Calculated properties

YSeF (P21/m), F on Se's site, site 2e at 0.16 0.25 0.99 | DFT-HSE06 | transition level ε(+/0) measured from the VBM 2.98 eV | transition level ε(+/0) measured down from the CBM 0.07 eV